We ran GGA-PBEsol on CoNiCu10 (C2/m) and found that its mixing energy relative to NiCu₅ and CoCu₅ in the C2/m structure is 0.353 meV atom⁻¹, its ν_VRH is 0.333, its aggregate compressional wave velocity V_P is 5.332 km/s, its speed of sound (shear waves, polycrystal) is 2.667 km/s and its elastic Debye temperature θ_D is 398.9 K.